Simulation summary

Q: What does linear response in r²SCAN give for In (I4/mmm, tetragonal)?
A: The electron-phonon coupling strength from r²SCAN with any correction for spin-orbit interaction is 1.13.

Task: estimate the linear response in r²SCAN result for SmPd2Ga3 (P6/mmm).
Answer: electron-phonon coupling strength from r²SCAN with any correction for spin-orbit interaction 0.54